[rev-vdW-DF2] BiMg2GaTe2 [P6_3/mmc]: total spin moment = 0.00 μB/formula unit
[r2SCAN+D4] LiB2C2 [R-3m]: total spin moment = 0.00 μB/formula unit
[r2SCAN+U] Cs2PuI6 [Fm-3m]: total spin moment = 0.00 μB/formula unit
[PBE+D3(BJ)] Ge2WCrTe6 [R3] (remark: doubtful; another spin order may be lower): total spin moment = 4.84 μB/formula unit
[HSEsol] K16Bi7InCl40 [Cm]: total spin moment = 0.00 μB/formula unit
[SCAN] monoclinic CuF2 [P21/c] (remark: not the ground state): total spin moment = 1.00 μB/formula unit
[r²SCAN] HfTiIrCu [F-43m]: total spin moment = 0.09 μB/formula unit
[HSE06] CoAgCu [P2/m] (remark: another spin order may be lower): total spin moment = 2.15 μB/formula unit